DFT results

DFT-r2SCAN predicts that Ag2PbSnS2Se2 (C2) has a unit cell volume of 419.0 Å³, a number of formula units Z of 2 and a volume per atom of 26.19 Å³.
DFT-r2SCAN gives ZrBe4C3 (R-3m) a conventional cell volume (hexagonal axes) of 202.6 Å³, a number of formula units Z of 3 and a volume per atom of 8.440 Å³.
Stillinger-Weber (force field) predicts that hexagonal zinc telluride (P6_3mc) has a conventional cell volume (Z = 2) of 113.5 Å³.
DFT-PBE gives LaPb2NbO6 (Pmm2) a conventional cell volume of 182.5 Å³ and a number of atoms in the cell of 10.
DFT (LDA) gives Ti2TaAl3 (P4/mmm) a unit-cell volume (6 atoms) of 93.49 Å³.
HSEsol gives Rb2SbCl6 (P4/mmm) a volume of the unit cell of 531.7 Å³ and a number of atoms in the cell of 18.
MACE-MPA-0 (machine-learned potential) predicts that BaCaAl8 (Cmmm) has a unit cell volume of 448.3 Å³, a number of formula units Z of 2 and a volume per atom of 22.42 Å³.
PET-OMat-S+D3(BJ) (machine-learned potential) gives gallium monotelluride (P6_3mc) a unit cell volume of 477.2 Å³ and a number of atoms in the cell of 16.
DFT-r2SCAN predicts that Ca3Al3Sn2NbO14 (P321) has a volume of the unit cell (Z = 1) of 294.2 Å³.
PET-OMat-S (machine-learned potential) predicts that Cs3ErV2O8 (P-3m1) has a volume of the conventional unit cell of 277.0 Å³ and a number of atoms in the cell of 14.
DFT-HSE06 predicts that Ag2InGaSeTe3 (P1) has a volume of the conventional unit cell of 248.0 Å³ and a number of formula units Z of 1.
r²SCAN+rVV10 gives C16H24Cl4CuN2 (C2) a volume of the conventional unit cell of 981.4 Å³, a number of formula units Z of 2 and a volume per atom of 10.44 Å³.
r²SCAN+U gives FeThF6 (I4/mmm) a unit-cell volume (Z = 2) of 319.7 Å³ and a volume per atom of 19.98 Å³.
DFT-r2SCAN gives barium metaborate (R3c) a cell volume (hexagonal axes) of 1739 Å³ and a number of formula units Z of 18.
SevenNet-l3i5 (machine-learned potential) gives ZrPbS (P4/nmm) a unit cell volume of 127.6 Å³ and a number of formula units Z of 2.
DFT-r2SCAN predicts that Li2BaCaBi2 (C2/m) has a volume of the unit cell of 353.5 Å³, a number of formula units Z of 2 and a volume per atom of 29.46 Å³.